First-principles data

compound  space group  theory  result
magnesium cadmium zinc selenide (Mg₆CdZnSe₈)  #123  MACE-MPA-0 (machine-learned potential)  unit cell volume 337.8 Å³; number of atoms in the cell 16
Al₃B₅C  #38  PET-MAD-S 1.6 (machine-learned potential)  unit cell volume (Z = 2) 150.0 Å³